Simulation summary

| crystal | symmetry | method | cell volume V [Å³] | number of atoms in the cell | volume per atom [Å³] |
|---|---|---|---|---|---|
| CdZnO2 | P3m1 | DFT-PBE | 58.54 | 4 | 14.63 |